Au2 Cd1 La2 in P4/mbm was studied in DFT-r2SCAN, where its calculated density equals 9.77 g/cm^3, its decomposition energy ΔE_d (compound minus competing phases) equals -5 meV/atom, its energy of cohesion equals 3.96 eV per atom and its total DOS at the Fermi energy equals 0.81 per eV per atom. DyOF (dysprosium oxide fluoride) in F-43m was studied in DFT-r2SCAN, where its calculated density equals 8.48 g/cm^3 and its decomposition energy ΔE_d (compound minus competing phases) equals 46 meV/atom. In experiments on DyOF (phase not stated), the density is 8.18 g/cm³.